Calculated properties

rhombohedral La₃TiAl₈ (R3m, no. 160) by r2SCAN → magnetization M 0.1 μB/atom
orthorhombic Pd₃AgB (Amm2, no. 38) by r2SCAN → C44 16.8 GPa, C55 24.9 GPa, C66 40.2 GPa